Task: estimate the GGA-PBEsol result for K2AgVCl6 (space group P-3m1, trigonal).
Answer: unit cell volume (Z = 1) 263.4 Å³ and volume per atom 26.34 Å³